First-principles data

* (2 0 1) HfN₅Zr₅ surface (C2/m, #12): r2SCAN work function 2.57 eV
* Cl₅Li₂Ni (Cmcm, #63): r²SCAN+U+rVV10 mean Bader basin volume (Li) 3.6 Å³, mean Bader basin volume (Ni) 9.3 Å³, mean Bader basin volume (Cl) 29.0 Å³
* BaCaCu2P2 (P-3m1): r2SCAN states at the Fermi level 0.15 per eV per atom
* C₁₄H₁₈N₄O₄S₂ (P-1, #2): r²SCAN+rVV10 electrons per atom (filled shells, N 2p) 3.3, band centre from the valence band top (filled shells, N 2p) -3.84 eV, electrons per atom (filled shells, S 3p) 2.7, band centre from the valence band top (filled shells, S 3p) -4.58 eV
* Te in place of Si at the interface of TiSi(111) on Si(001), 0.56×10¹⁴ per cm²: r2SCAN (remark: an idealized interface; this method failed its lab check) segregation energy (from the interior of Si) -1.70 eV, segregation energy (from the interior of TiSi) -1.84 eV, shift of the electron barrier (doped less clean) -0.11 eV
* Sc5TiRh6 (Cmmm): r2SCAN reflectance (450 nm) 35 %, reflectance (550 nm) 41 %, reflectance (633 nm) 53 %, reflectance (650 nm) 55 %
* Hg4SSe2Te (Cmmm), on the lattice of Eu4SSe2Te: SevenNet-l3i5 (machine-learned potential) lowest optical phonon at the zone centre (negative if imaginary) -151.3 cm⁻¹
* C6H12N6O10Zn (P-1): r²SCAN+rVV10 vibrational free energy (50 K) 185 meV/atom, vibrational free energy (100 K) 183 meV/atom, vibrational free energy (200 K) 177 meV/atom, vibrational free energy (298 K) 166 meV/atom, vibrational free energy (600 K) 109 meV/atom, vibrational free energy (1000 K) -7 meV/atom
* AlGaS₂Se (Cm, #8): PBEsol lowest optical phonon at the zone centre (negative if imaginary) 83.22 cm⁻¹, mean electronic relative permittivity 6.124, long-wavelength refractive index (mean over directions) 2.475
* (1 1 1) orthorhombic As₂BaZn₂ surface: r²SCAN+rVV10 surface energy 0.84 J/m2
* Mg2PdBi (P4/mmm), neutral Pd-on-Mg antisite, 32-atom cell: optB88-vdW density of states within about 0.4 eV of the Fermi level 0.348 states/eV per atom
* IrRhV₂ (Cmmm, #65): r2SCAN largest spin moment within a sphere 0.74 μB